We ran hybrid DFT (HSE06) on H4Si9O16 (I-4) and found that its computed band gap E$_g$ is 7.99 eV.

We ran DFT (r2SCAN) on Nb4GaC2S (P-6m2) and found that its stiffness coefficient c$_{11}$ is 321 GPa, its stiffness coefficient c$_{12}$ is 89.7 GPa, its stiffness coefficient c$_{13}$ is 153 GPa, its stiffness coefficient c$_{33}$ is 293 GPa and its stiffness coefficient c$_{44}$ is 139 GPa.

When Pb$_6$STe$_5$ (C2/m) is calculated with hybrid DFT (HSE06), the computed smallest direct gap is 1.024 eV.

When SrTi$_3$(BO$_3$)$_4$ (C2) is calculated with r2SCAN+U, the maximum sphere-projected spin moment is 0.67 Bohr magnetons.

When TiTa$_2$ (P$\bar{3}$m1) is calculated with r2SCAN+D4, the shear modulus is 53 GPa and the modulus of elasticity is 143 GPa.

We ran DFT (r2SCAN) on Hf$_2$FePt$_9$ (P4/mmm) and found that its absolute local spin moment on Fe including SOC is 3.67 Bohr magnetons.

When Sr$_2$CaNi$_7$B$_2$ (R$\bar{3}$m) is calculated with DFT (r2SCAN), the shear modulus is 48.9 GPa, the modulus of elasticity is 126 GPa, the Poisson's coefficient ν is 0.29, the volumetric mass density is 6.41 g/cm^3, the K is 101 GPa and the universal anisotropy factor A$_U$ is 0.22.

When Nb$_{14}$MoAl (P4/mmm) is calculated with DFT (r2SCAN), the plasma energy ħω_p is 5.53 eV, the root-mean-square Fermi velocity is 4.29 ×10⁵ m/s, the electrical resistivity times electron MFP is 7.37 ×10⁻¹⁶ Ω m², the minimum plasma frequency is 5.52 eV, the ħω_p (max) is 5.56 eV and the ρ × λ (best axis) is 7.01 ×10⁻¹⁶ Ω m².